DFT results

At the SevenNet-0 (machine-learned potential) level, F6Mg2Sn (space group P-62m) shows a cell volume V (Z = 1) of 125.6 Å³ and a volume per atom of 13.96 Å³.
At the DFT-LDA level, CdSc2Si2 (space group P4/mbm) shows a unit cell volume of 175.0 Å³, a number of formula units Z of 2 and a volume per atom of 17.50 Å³.